Task: estimate the TM result for Ni6SiGa in P4/mmm.
Answer: N(E) within ~0.2 eV of EF 0.661 states/eV per atom, spin polarization near the Fermi level -57.42 % and maximum site-projected spin moment 0.222 μB

Q: What does r²SCAN give for Rb3SiF7 in P4/mbm?
A: The C11 is 39.2 GPa, the C12 is 28.3 GPa, the C13 is 23.0 GPa, the C33 is 63.6 GPa, the C44 is 21.3 GPa and the C66 is 21.0 GPa.

Q: What does r²SCAN give for SrCaAg2As2 (strontium calcium silver arsenide) in P-3m1?
A: The incompressibility is 58 GPa.

Q: What does r²SCAN give for intermetallic Ti2CrRh in P4/mmm?
A: The μ0M is 0.17 T and the degree of spin polarisation at the Fermi energy is -59 %.

Task: estimate the AFQMC on cohesion (against r2SCAN) result for β-SrCN2 in R-3m.
Answer: cohesive energy correction ΔE_coh from AFQMC -0.10 eV/atom

Q: What does r²SCAN give for the 121Sb Mössbauer effect in Au3In2Sb (gold indium antimonide) in Cmcm?
A: The Sb IS vs. InSb is -2.07 mm/s, the nuclear quadrupole coupling constant of antimony is 3.48 mm/s, the EFG tensor eigenvalue Vzz for Sb is -7.94 ×10²¹ V/m² and the Sb-site field-gradient asymmetry parameter is 0.20.

Task: estimate the r2SCAN+rVV10 with HSE06 band edges result for Se_Br in Cs3Bi2Br9 (cesium bismuth bromide) in P-3m1 (site multiplicity 3, Wyckoff letter e, coordinates 0.5 0 0).
Answer: zero-phonon transition energy for electron capture by the q = 0 defect 2.18 eV, relaxation energy for electron capture in charge state 0 0.82 eV, avg. phonon energy (e⁻ capture at q = 0) 14 meV, lower bound on the Huang–Rhys factor S for electron capture in charge state 0 57.5, classical ΔEb for nonradiative electron capture at charge 0 0.57 eV and luminescence band maximum for radiative capture of an electron by the defect with charge 0 1.36 eV

Task: estimate the r2SCAN+rVV10 result for SbSe in P-3m1.
Answer: average phonon frequency 105 cm^-1, Debye temperature θD from the average phonon frequency 201 K, largest gap in the vibrational density of states (VDOS) 0 cm^-1, ZPE 19.5 meV per atom and mass-specific isochoric heat capacity at 298 K 0.242 kJ/(kg K)

Q: What does DD-r2SCANH give for C10H10Cl4N2Pt in C2/m (at 3 GPa)?
A: The theoretical bandgap is 3.08 eV.

Q: What does SevenNet-l3i5 (machine-learned potential) give for intermetallic CoNi3Mn2 in P2/m (cell parameters taken from CoNi3Al2)?
A: The lowest zone-center optical phonon frequency (negative if imaginary) is 94.50 cm^-1.

Q: What does rev-vdW-DF2 give for 2H-WS2 in P63/mmc?
A: The crystallographic density Dx is 7.61 g/cm3 and the E_compound − E_competing phases is -893 meV per atom.
Experimentally, WS2 (P63/mmc) has a density of 7.5 g/cm³ (C7).

Task: estimate the r²SCAN result for CaCuSF in P4/nmm.
Answer: Fröhlich coupling constant α for electrons 1.43, electron polaron binding energy Ep 60 meV, electron polaron effective mass 0.50 m_e, hole polaron coupling constant (Froehlich alpha) 3.49, hole-polaron binding energy Eb 156 meV and mean longitudinal optical phonon energy 41 meV

Q: What does r2SCAN+SOC give for Y_i^{×} in Ca4Y3ScTe8 (calcium yttrium scandium telluride) in R-3m (vs. pure elements, 32 atoms/cell) (remark: doubtful: it includes the strain energy of another functional's geometry)?
A: The formation energy is 2.76 eV.

Q: What does r2SCAN-L give for V2Pt3S4Se6 in P3m1?
A: The theoretical bandgap is 0.00 eV.

Task: estimate the r²SCAN result for low-temperature phase MnBi.
Answer: Bi NQCC (absolute value) 45.2 MHz and highest NQR transition frequency for Bi 7.54 MHz

Task: estimate the SCAN result for MgSc2HfO6 (magnesium scandium hafnium oxide) in R3.
Answer: heat of formation -3.72 eV/atom

Q: What does r²SCAN give for NaSrYH6 (sodium strontium yttrium hydride) in P3?
A: The energy above hull (E_hull) is 0.0 meV per atom, the cohesive energy Ec is 2.94 eV/atom and the crystallographic density Dx is 3.03 g/cm3.

Q: What does PET-MAD-S 1.6+D3(BJ) (machine-learned potential) give for intermetallic KMg4Bi3 in P4/mmm?
A: The GH is 12.60 GPa, the isotropic Young's modulus in the Voigt–Reuss–Hill (VRH) scheme is 31.99 GPa, the stiffness matrix element C11 is 58.39 GPa, the stiffness matrix element C12 is 7.25 GPa, the stiffness matrix element C13 is 10.03 GPa and the stiffness matrix element C33 is 39.07 GPa.

Task: estimate the r2SCAN+U result for V(BF4)F in C2/c.
Answer: net magnetic moment μ 0.00 μB/atom

Task: estimate the r²SCAN result for intermetallic La2Ag3Zn4Al in P-4m2.
Answer: real part of the dielectric constant at a wavelength of 633 nm -6.7 and imaginary part of the dielectric function at 633 nm 13

Task: estimate the HSE06 result for CoAl5 in P4/mmm.
Answer: theoretical bandgap 0.00 eV

Q: What does r²SCAN give for intermetallic Zr2MnAg in P4/mmm?
A: The Zr atomic magnetic moment μ(Zr) is -0.51 μB and the Mn atomic magnetic moment μ(Mn) is 3.62 μB.

Q: What does r²SCAN give for the intermetallic Zr5Co4Ni (001) surface in P4/mmm (remark: on the Zr side of (001), nearest to Zr)?
A: The dissociation barrier of adsorbed H2O (r2SCAN) is 0.20 eV and the r²SCAN transition state energy for dissociative chemisorption of H2O is -0.661 eV.

Task: estimate the r²SCAN result for Rb2O2 in Cmce.
Answer: minimum O–O interatomic distance 1.50 Å and Rb–O nearest-neighbor distance 2.81 Å

Q: What does PBEsol give for Ga6AsP5 in C222 (uniaxial strain ε = +1.6% along [010])?
A: The strain-induced change in total energy is 1.481 meV per atom and the stress along the uniaxial loading direction (positive for tension) is 1.553 GPa.

Task: estimate the r2SCAN+rVV10 result for KPu2SnBr8 (potassium plutonium tin bromide) in P2/m.
Answer: Pu-site μ_spin magnitude (incl. SOC) 5.02 μB and total spin moment (SOC included) 10.72 μB per formula unit

Q: What does BEEF-vdW, on RPBE's structures give for the (210) facet of MoCoB (molybdenum cobalt boride) in Pnma?
A: The CO adsorption energy (BEEF-vdW) is -1.92 eV.

Task: estimate the LDA result for the intermetallic MoRh2Zn (110) surface in P4/mmm (3.9-Å-thick slab).
Answer: work function Φ 4.98 eV

Task: estimate the r2SCAN+rVV10 result for Sr2CaAs2 (strontium calcium arsenide) in P-3m1.
Answer: shear modulus of elasticity 17.0 GPa, Young's modulus 44.9 GPa, Poisson's ratio 0.32, crystallographic density Dx 3.96 g/cm3, bulk modulus of elasticity 40.2 GPa and universal anisotropy index A^U 2.9

Task: estimate the r2SCAN+rVV10 and r2SCAN result for Cd2Zn2Te3Se in C2.
Answer: C11 73.8 GPa, C12 42.2 GPa, C13 32.5 GPa, C22 67.1 GPa, C23 43.0 GPa and C33 76.3 GPa

Q: What does r2SCAN+rVV10 give for Sr2MnSbSe5 in Cmc21?
A: The incompressibility is 44 GPa.

Q: What does WC give for Ca_Ba^{×} in intermetallic BaCa2Au2 in Cmc21 (vs. pure elements, 30 atoms/cell) (remark: doubtful: it includes the strain energy of another functional's geometry)?
A: The formation energy is 0.32 eV.